{"compound": "FeCo10B3", "space_group": "Fm-3m", "method": "r2SCAN meta-GGA", "EFG Vzz (Fe) [×10²¹ V/m²]": 0.00, "EFG Vzz (B) [×10²¹ V/m²]": 0.18, "B-site field-gradient asymmetry parameter": 0.00, "magnitude of e²qQ/h at the B site [MHz]": 0.172, "highest nuclear quadrupole resonance frequency of boron [MHz]": 0.086}
{"compound": "hexagonal SmNiP (samarium nickel phosphide)", "space_group": "#194", "method": "r2SCAN meta-GGA", "remark": "metallic, and in good metals electrons carry most of the heat", "κe (Wiedemann–Franz, 300 K) [W/(m·K)]": 18, "B/G": 2.05, "P-wave velocity VP [km s⁻¹]": 5.29, "shear sound velocity [km s⁻¹]": 2.88, "average acoustic velocity [km s⁻¹]": 3.21, "Debye characteristic temperature [K]": 367, "minimum lattice contribution to the thermal conductivity [W/(m·K)]": 0.91}
{"compound": "tetragonal Hf3SiO8", "space_group": "#121", "method": "r2SCAN meta-GGA", "ρ_calc [g/cm^3]": 9.07, "decomposition energy (negative if stable) [meV atom⁻¹]": 58, "cohesive energy (E_coh) [eV atom⁻¹]": 7.44}
{"compound": "monoclinic Pd2Cu2Au3 intermetallic", "space_group": "#12", "method": "r2SCAN meta-GGA", "volume per atom [Å^3/atom]": 15.1}
{"compound": "monoclinic C2Br6Zn", "space_group": "#14", "system": "at 2 GPa", "method": "r2SCAN+D3(BJ)", "volume per atom [Å^3/atom]": 25.3}
{"compound": "monoclinic Fe2VSe3 (iron vanadium selenide)", "space_group": "#11", "method": "r2SCAN+rVV10", "ρ_calc [g/cm^3]": 5.48, "decomposition energy (negative if stable) [meV atom⁻¹]": 41, "cohesive energy (E_coh) [eV atom⁻¹]": 4.40}
{"compound": "trigonal RbNaNpCl6 (rubidium sodium neptunium chloride)", "space_group": "#163", "method": "r2SCAN+U", "Cl 3p-band center vs. VBM (occupied states) [eV]": -1.43}
{"compound": "rhombohedral InAlO2 (indium aluminum oxide)", "space_group": "#166", "method": "r2SCAN meta-GGA", "EFG Vzz (O) [×10²¹ V/m²]": 1.53, "O-site field-gradient asymmetry parameter": 0.00, "magnitude of e²qQ/h at the O site [MHz]": 0.944, "highest nuclear quadrupole resonance frequency of oxygen [MHz]": 0.283}
{"compound": "tetragonal Mn2CoB2 (manganese cobalt boride)", "space_group": "#127", "method": "r2SCAN meta-GGA", "ε′(633 nm)": 1.0, "imaginary part of the dielectric function at 633 nm": 21}
{"compound": "rhombohedral CdMg3S3Se", "space_group": "#160", "method": "DFT (PBEsol)", "harmonic average of the effective mass of holes over crystal directions [m_e]": 0.496, "G_Hill [GPa]": 17.07, "Young's modulus (Voigt–Reuss–Hill average) [GPa]": 46.45, "c11 [GPa]": 84.83, "c12 [GPa]": 44.14}
{"compound": "ML MoTe2 on a Cu(110) electrode", "method": "r2SCAN+rVV10", "unrelaxed separation energy per unit area [J/m2]": 1.03, "height of the monolayer above the substrate surface [Å]": 2.42, "WF of the contact [eV]": 4.47, "change in vacuum level upon adsorption of the 2D material [eV]": -0.302}
{"compound": "EuAgSb", "space_group": "P63/mmc", "method": "r2SCAN+rVV10", "ε2^inter(3 eV)": 13, "ε2^inter(5 eV)": 8.5}
{"compound": "orthorhombic In2WO6 (indium tungsten oxide)", "space_group": "#58", "method": "r2SCAN meta-GGA", "effective mass of electrons [m_e]": 0.98}
{"compound": "Ba3Ga4Si2", "space_group": "C2/m", "system": "neutral Si interstitial, 27-atom cell", "method": "HSEsol", "near-Fermi-level density of states (DOS, window half-width ≈ 0.4 eV) [states/eV per atom]": 0.328}
{"compound": "TaNiTe5", "space_group": "Cmcm", "method": "r2SCAN+rVV10", "volume per atom [Å^3/atom]": 26.7}
{"compound": "orthorhombic Mg6IrAg5 intermetallic", "space_group": "#71", "method": "r2SCAN meta-GGA", "hyperbolic bandwidth [eV]": 0.00, "average imaginary part of the interband relative permittivity (800–2500 nm)": 46}